compound, symmetry, theory, remark, result
rock-salt ErS, -, DFT-PBE, not the ground state, volume of the conventional unit cell 172.8 Å³; number of formula units Z 4
Cs4ZrSe4, P-421c, DFT-PBE, -, volume of the conventional unit cell (18 atoms) 812.5 Å³
ScHf2Ga3, Imm2, DFT-r2SCAN, -, volume of the conventional unit cell (48 atoms) 903.8 Å³; volume per atom 18.83 Å³
Cd4As2I3, #205, OFR2, -, volume of the conventional unit cell (Z = 8) 2190 Å³